r2SCAN meta-GGA gives Cs2AuF4 in P4/mmm a volume of the conventional unit cell (Z = 1) of 178.0 Å³ and a volume per atom of 25.43 Å³. PET-OMat-S (machine-learned potential) gives ferroelectric orthorhombic zirconium(IV) oxide a volume of the conventional unit cell (Z = 4) of 139.2 Å³ and a volume per atom of 11.60 Å³.